1. tetragonal Ca2PtZn3Ge4 in P-4m2, #115: r2SCAN plasma frequency ωp 4.80 eV, RMS Fermi velocity 6.97 ×10⁵ m/s, ρλ 16.2 ×10⁻¹⁶ Ω m², ωp,min 3.53 eV, ωp,max 5.32 eV, product of resistivity and electron mean free path along the most favourable axis 13.9 ×10⁻¹⁶ Ω m²
2. Ni2HfTe3 in P21/m: r2SCAN+rVV10 plasma frequency ωp 2.27 eV, RMS Fermi velocity 2.75 ×10⁵ m/s, ρλ 29.2 ×10⁻¹⁶ Ω m², ωp,min 1.28 eV, ωp,max 3.18 eV, product of resistivity and electron mean free path along the most favourable axis 15.9 ×10⁻¹⁶ Ω m²
3. YSe3 in Cmcm: r2SCAN+rVV10 plasma frequency ωp 6.66 eV, RMS Fermi velocity 15.4 ×10⁵ m/s, ρλ 17.2 ×10⁻¹⁶ Ω m², ωp,min 0.47 eV, ωp,max 8.15 eV, product of resistivity and electron mean free path along the most favourable axis 11.5 ×10⁻¹⁶ Ω m²
4. monoclinic Zr5Ru in C2/m, #12: r2SCAN plasma frequency ωp 3.93 eV, RMS Fermi velocity 3.26 ×10⁵ m/s, ρλ 11.2 ×10⁻¹⁶ Ω m², ωp,min 3.22 eV, ωp,max 4.85 eV, product of resistivity and electron mean free path along the most favourable axis 7.54 ×10⁻¹⁶ Ω m²
5. Pu2Rh3As in R-3m: r2SCAN plasma frequency ωp 2.83 eV, RMS Fermi velocity 2.53 ×10⁵ m/s, ρλ 17.9 ×10⁻¹⁶ Ω m², ωp,min 2.65 eV, ωp,max 3.18 eV, product of resistivity and electron mean free path along the most favourable axis 13.9 ×10⁻¹⁶ Ω m²
6. La4Au3Sn in Pmm2: r2SCAN plasma frequency ωp 2.85 eV, RMS Fermi velocity 3.23 ×10⁵ m/s, ρλ 21.4 ×10⁻¹⁶ Ω m², ωp,min 1.77 eV, ωp,max 3.38 eV, product of resistivity and electron mean free path along the most favourable axis 16.6 ×10⁻¹⁶ Ω m²
7. Ti2Pd9Cu in P4/mmm: r2SCAN plasma frequency ωp 3.69 eV, RMS Fermi velocity 3.67 ×10⁵ m/s, ρλ 15.2 ×10⁻¹⁶ Ω m², ωp,min 2.38 eV, ωp,max 4.20 eV, product of resistivity and electron mean free path along the most favourable axis 12.5 ×10⁻¹⁶ Ω m²
8. Y3HfP4 in Cmmm: r2SCAN plasma frequency ωp 4.18 eV, RMS Fermi velocity 8.47 ×10⁵ m/s, ρλ 24.0 ×10⁻¹⁶ Ω m², ωp,min 4.13 eV, ωp,max 4.25 eV, product of resistivity and electron mean free path along the most favourable axis 23.5 ×10⁻¹⁶ Ω m²
9. Y6PtTe5 in C2/m: r2SCAN+rVV10 plasma frequency ωp 1.28 eV, RMS Fermi velocity 2.76 ×10⁵ m/s, ρλ 92.0 ×10⁻¹⁶ Ω m², ωp,min 1.21 eV, ωp,max 1.35 eV, product of resistivity and electron mean free path along the most favourable axis 82.2 ×10⁻¹⁶ Ω m²
10. tetragonal MoZnAl2 in I4/mmm, #139: r2SCAN plasma frequency ωp 2.05 eV, RMS Fermi velocity 5.82 ×10⁵ m/s, ρλ 68.6 ×10⁻¹⁶ Ω m², ωp,min 2.02 eV, ωp,max 2.07 eV, product of resistivity and electron mean free path along the most favourable axis 66.0 ×10⁻¹⁶ Ω m²
11. orthorhombic VMoNi6 in Pmm2, #25: r2SCAN plasma frequency ωp 3.10 eV, RMS Fermi velocity 2.33 ×10⁵ m/s, ρλ 13.8 ×10⁻¹⁶ Ω m², ωp,min 2.22 eV, ωp,max 4.06 eV, product of resistivity and electron mean free path along the most favourable axis 8.27 ×10⁻¹⁶ Ω m²
12. Tl2CdMoF6 in Fm-3m: r2SCAN+U plasma frequency ωp 2.40 eV, RMS Fermi velocity 5.03 ×10⁵ m/s, ρλ 43.7 ×10⁻¹⁶ Ω m², current spin polarisation P 6 %
13. hexagonal Rh2Ga in P63/mmc, #194: r2SCAN plasma frequency ωp 5.00 eV, RMS Fermi velocity 4.75 ×10⁵ m/s, ρλ 9.64 ×10⁻¹⁶ Ω m², ωp,min 4.01 eV, ωp,max 6.54 eV, product of resistivity and electron mean free path along the most favourable axis 5.53 ×10⁻¹⁶ Ω m²
14. monoclinic Ba5NiAg in C2/c, #15: r2SCAN plasma frequency ωp 1.56 eV, RMS Fermi velocity 2.41 ×10⁵ m/s, ρλ 52.1 ×10⁻¹⁶ Ω m², ωp,min 1.45 eV, ωp,max 1.69 eV, product of resistivity and electron mean free path along the most favourable axis 44.7 ×10⁻¹⁶ Ω m²
15. trigonal Zr3TiC2Se2 in P3m1, #156: r2SCAN plasma frequency ωp 2.51 eV, RMS Fermi velocity 4.41 ×10⁵ m/s, ρλ 40.0 ×10⁻¹⁶ Ω m², ωp,min 1.96 eV, ωp,max 2.75 eV, product of resistivity and electron mean free path along the most favourable axis 33.8 ×10⁻¹⁶ Ω m²
16. Mg2Au4Al3 in Cmce: r2SCAN plasma frequency ωp 5.32 eV, RMS Fermi velocity 8.28 ×10⁵ m/s, ρλ 15.3 ×10⁻¹⁶ Ω m², ωp,min 4.73 eV, ωp,max 6.04 eV, product of resistivity and electron mean free path along the most favourable axis 12.5 ×10⁻¹⁶ Ω m²